rSCAN gives SnAl4SiSe2 (I-4) a cell volume (16 atoms) of 401.0 Å³ and a volume per atom of 25.06 Å³.
HSE06 hybrid DFT gives Al3In3Y2 (Pmmm) a cell volume V of 174.4 Å³, a number of formula units Z of 1 and a volume per atom of 21.81 Å³.
GAM predicts that RhYH6 (R-3m) has a unit cell volume (hexagonal axes) of 206.4 Å³, a number of formula units Z of 3 and a volume per atom of 8.598 Å³.
r2SCAN meta-GGA predicts that W3Ti2ScC6 (R3m) has a unit cell volume (hexagonal axes) of 375.8 Å³ and a number of formula units Z of 3.
r2SCAN meta-GGA gives Au7W (Fm-3m) a unit-cell volume of 555.1 Å³ and a number of formula units Z of 4.
DFT (PBEsol) gives rhombohedral aluminum carbide a volume of the unit cell (hexagonal axes) of 241.0 Å³ and a number of formula units Z of 3.
r²SCAN+rVV10 gives TlSe-type thallium indium disulfide a volume of the unit cell (16 atoms) of 405.3 Å³ and a volume per atom of 25.33 Å³.
r2SCAN meta-GGA gives Fe12As5 (R32) a unit-cell volume (hexagonal axes) of 663.5 Å³ and a number of atoms in the cell of 51.
r2SCAN meta-GGA predicts that TlV5Se8 (Cm) has a unit-cell volume of 596.1 Å³ and a number of formula units Z of 2.
r²SCAN+SOC predicts that NbAsP (Cm) has a unit cell volume (Z = 4) of 205.8 Å³.
DFT (PBEsol) gives Sn2C7Si (Cm) a volume of the conventional unit cell (Z = 2) of 202.9 Å³.
DFT (PBE) predicts that PbSrCs2F6 (Fm-3m) has a volume of the unit cell (40 atoms) of 921.1 Å³.
PET-OMat-S (machine-learned potential) predicts that Cs4V2S5 (Cm) has a unit-cell volume (Z = 2) of 959.9 Å³.
r2SCAN meta-GGA predicts that W2Zr5Sc4C8 (C2/m) has a unit-cell volume (38 atoms) of 589.4 Å³.
r²SCAN+rVV10 predicts that NpIn2SrCl8 (P2/m) has a unit cell volume (12 atoms) of 327.4 Å³.
r2SCAN meta-GGA predicts that Na4NiO4 (P-1) has a unit-cell volume of 231.8 Å³ and a number of atoms in the cell of 18.
r²SCAN+rVV10 gives carbon monoxide (Pnma) a unit cell volume of 159.8 Å³ and a number of formula units Z of 4.
r2SCAN meta-GGA predicts that LaSc2Zn (P4/mmm) has a unit cell volume of 99.00 Å³ and a number of atoms in the cell of 4.
PBE+D3(BJ) gives In4Se3S (Pm) a unit-cell volume of 227.4 Å³, a number of formula units Z of 1 and a volume per atom of 28.43 Å³.
DFT (PBE) predicts that Ba2BiTaO6 (P4/mmm) has a volume of the conventional unit cell of 162.4 Å³ and a number of formula units Z of 1.
r²SCAN+SOC gives Rh5Sb3 (Cmmm) a cell volume (16 atoms) of 262.8 Å³.
r2SCAN meta-GGA gives GaIrNiZr (I-4m2) a volume of the conventional unit cell (8 atoms) of 120.0 Å³ and a volume per atom of 15.00 Å³.
PET-OMAD-S (machine-learned potential) gives WAs2 (C2/m) a unit-cell volume (12 atoms) of 200.9 Å³.
PET-OMat-S (machine-learned potential) predicts that CdAg6Li (P4/mmm) has a cell volume of 142.9 Å³ and a number of atoms in the cell of 8.
PET-OMAD-S (machine-learned potential) gives IrSbS (Pmn21) a conventional cell volume of 113.9 Å³ and a number of atoms in the cell of 6.
r2SCAN meta-GGA predicts that Al2Cr3WC2 (P3m1) has a unit cell volume of 92.18 Å³, a number of atoms in the cell of 8 and a volume per atom of 11.52 Å³.
r²SCAN+rVV10 predicts that ZrSeS (P-3m1) has a conventional cell volume (Z = 2) of 145.3 Å³.
r2SCAN meta-GGA gives Ag3Au3Sn2 (R-3m) a volume of the unit cell (hexagonal axes) of 460.5 Å³ and a number of formula units Z of 3.
r2SCAN meta-GGA predicts that CdMoTa2 (Fm-3m) has a conventional cell volume (16 atoms) of 283.1 Å³.
r2SCAN meta-GGA gives Na2Mn2S3 (C2/c) a conventional cell volume (Z = 8) of 1182 Å³ and a volume per atom of 21.11 Å³.
r²SCAN+rVV10 gives Rb2CuFeCl6 (R-3m) a cell volume (hexagonal axes, Z = 6) of 1434 Å³ and a volume per atom of 23.90 Å³.
EAM (force field) gives MgCu3 (Pm-3m) a unit cell volume (Z = 1) of 59.23 Å³.